Computed values

CdSn2As2 (C2) / r2SCAN+rVV10 / heat of formation: -0.13 eV per atom
MgRhCuSn (F-43m) / PET-OMat-S (machine-learned potential) / heat of formation: -0.32 eV per atom
Cs4LaU3Se8 (R-3m) / r2SCAN+rVV10 / heat of formation: -1.74 eV per atom
BaCa2Zn (P4/mmm) / vdW-DF-cx / heat of formation: -0.09 eV per atom
Cs3YF6 (P21/c) / r2SCAN / heat of formation: -3.57 eV per atom
InUI6 (R-3) / r2SCAN+U / heat of formation: -0.89 eV per atom
PdZr6N4 (Cmcm) / r2SCAN / heat of formation: -1.56 eV per atom
YCo3O6 (Cmcm) / r2SCAN / heat of formation: -1.97 eV per atom
VCuAl (I4mm) / PET-OMAD-S (machine-learned potential) / heat of formation: -0.13 eV per atom
C9H7CrNO3 (P-1) / r2SCAN+rVV10 / heat of formation: -0.29 eV per atom
Sc3Ga (P63/mmc) / rMS-RPBEl / heat of formation: -0.32 eV per atom
Mn5B2Ga (I4/mcm) / PBEsol / heat of formation: -0.28 eV per atom
SnCd3S4 (Pm) / PBEsol / heat of formation: -0.49 eV per atom
Li2TeI6 (R-3) / optB88-vdW / heat of formation: -1.02 eV per atom
YScCu2 (Fm-3m) / HSE06 / heat of formation: -0.24 eV per atom
SrRu0.5As1.5O6 (P-31m), substitutionally disordered alloy / r2SCAN / heat of formation: -1.86 eV per atom
CoPt6In (P4/mmm) / r2SCAN / heat of formation: -0.27 eV per atom
RuCu2Al2 (P3m1) / LDA / heat of formation: -0.14 eV per atom
Ca2Pt4Zn3Ge (P-4m2) / r2SCAN / heat of formation: -0.77 eV per atom
CsMgPO4 (Pnma) / r2SCAN / heat of formation: -2.73 eV per atom
ordered VSe0.75S1.25 (Cm) / HSE06+D3(BJ) (remark: doubtful: it includes the strain energy of another functional's geometry) / heat of formation: -0.99 eV per atom
Ta2VB3O12 (I4_1/amd) / r2SCAN / heat of formation: -2.72 eV per atom
Ni2TiS4 (P2/m) / r2SCAN / heat of formation: -0.89 eV per atom
TaAu3 (Pmmn) / AM05 (remark: doubtful: it includes the strain energy of another functional's geometry) / heat of formation: -0.06 eV per atom
RaEu2NiO5 (Immm) / r2SCAN+U / heat of formation: -2.68 eV per atom
YScHf2As4 (P2/m) / r2SCAN / heat of formation: -1.41 eV per atom
CrNi3Pd12 (P4/mmm) / r2SCAN / heat of formation: -0.01 eV per atom
NiIrGe (Pnma) / r2SCAN / heat of formation: -0.19 eV per atom
CaLa5Zn6 (Cmmm) / r2SCAN / heat of formation: -0.32 eV per atom
LaPd2Sn (Pnma) / r2SCAN / heat of formation: -0.90 eV per atom
C8H18Cl2N2O2Zn (P-1) / r2SCAN+rVV10 / heat of formation: -0.37 eV per atom
Li3Sb(OH)6Cl2 (P63mc) / r2SCAN+rVV10 / heat of formation: -1.51 eV per atom